## Zn₄Au₃Cu₄ in Immm, #71
r²SCAN results
elastic constant (C11): 163 GPa
elastic constant (C12): 142 GPa
elastic constant (C13): 116 GPa
elastic constant (C22): 142 GPa
elastic constant (C23): 130 GPa
elastic constant (C33): 200 GPa

## GaPt₂Si in P2₁/m, #11
r²SCAN results
elastic constant (C44): 84.3 GPa
elastic constant (C55): 102 GPa
elastic constant (C66): 83.4 GPa
elastic constant (C15): 10.7 GPa
elastic constant (C25): 6.9 GPa
elastic constant (C35): -10.6 GPa

## AlFe₂B₂ MAB phase
r²SCAN results
elastic constant (C11): 470 GPa
elastic constant (C12): 127 GPa
elastic constant (C13): 130 GPa
elastic constant (C22): 428 GPa
elastic constant (C23): 125 GPa
elastic constant (C33): 421 GPa

## MoO2Te in P-1
r2SCAN+U results
elastic constant (C24): 9.7 GPa
elastic constant (C25): -15.9 GPa
elastic constant (C26): -31.6 GPa
elastic constant (C34): 38.0 GPa
elastic constant (C35): -22.1 GPa
elastic constant (C36): -1.5 GPa

## AgNiSr₂As₄ in Amm2, #38
r²SCAN results
elastic constant (C11): 110 GPa
elastic constant (C12): 47.3 GPa
elastic constant (C13): 52.7 GPa
elastic constant (C22): 95.0 GPa
elastic constant (C23): 54.4 GPa
elastic constant (C33): 121 GPa

## Co₃OF₅ in P1̄, #2
r2SCAN+U results
elastic constant (C11): 136 GPa
elastic constant (C12): 111 GPa
elastic constant (C13): 105 GPa
elastic constant (C22): 170 GPa
elastic constant (C23): 89.7 GPa
elastic constant (C33): 198 GPa

## C₁₈H₂₈N₂O₂ in P1̄, #2
r2SCAN+rVV10 results
elastic constant (C11): 19.1 GPa
elastic constant (C12): 11.4 GPa
elastic constant (C13): 9.4 GPa
elastic constant (C22): 17.9 GPa
elastic constant (C23): 10.2 GPa
elastic constant (C33): 21.2 GPa

## La4FeGa3O12 in P-1
r2SCAN+U results
elastic constant (C24): -6.8 GPa
elastic constant (C25): 1.2 GPa
elastic constant (C26): -1.3 GPa
elastic constant (C34): -3.4 GPa
elastic constant (C35): -2.1 GPa
elastic constant (C36): -0.1 GPa

## InCaF₅ in C2/c, #15
r²SCAN results
elastic constant (C11): 168 GPa
elastic constant (C12): 17.2 GPa
elastic constant (C13): 54.5 GPa
elastic constant (C22): 138 GPa
elastic constant (C23): 50.1 GPa
elastic constant (C33): 106 GPa

## TiLiO₂ in Fddd, #70
r2SCAN+U results
elastic constant (C44): 95.5 GPa
elastic constant (C55): 71.4 GPa
elastic constant (C66): 66.6 GPa

## VCsHP₃O₁₀ in C2/c, #15
r2SCAN+U results
elastic constant (C44): 57.8 GPa
elastic constant (C55): 44.9 GPa
elastic constant (C66): 41.5 GPa
elastic constant (C15): 21.1 GPa
elastic constant (C25): -2.9 GPa
elastic constant (C35): 10.7 GPa

## C₂H₅N₃NaO₄PS in P1̄, #2
r2SCAN+rVV10 results
elastic constant (C11): 37.7 GPa
elastic constant (C12): 21.6 GPa
elastic constant (C13): 16.3 GPa
elastic constant (C22): 38.5 GPa
elastic constant (C23): 21.6 GPa
elastic constant (C33): 42.6 GPa

## GaTiNi₂ in P6₃/mmc, #194
r²SCAN results
elastic constant (C11): 301 GPa
elastic constant (C12): 129 GPa
elastic constant (C13): 109 GPa
elastic constant (C33): 291 GPa
elastic constant (C44): 43.9 GPa

## Sr2CaWO6 in P21/c
r²SCAN results
elastic constant (C46): -6.6 GPa

## BaSr4Ca in C2/m
r²SCAN results
elastic constant (C11): 29.8 GPa
elastic constant (C12): 1.2 GPa
elastic constant (C13): 5.6 GPa
elastic constant (C22): 26.5 GPa
elastic constant (C23): 8.0 GPa
elastic constant (C33): 21.5 GPa

## SnPt₂Sb in P6̄m2, #187
r²SCAN results
elastic constant (C11): 190 GPa
elastic constant (C12): 128 GPa
elastic constant (C13): 97.5 GPa
elastic constant (C33): 273 GPa
elastic constant (C44): 44.7 GPa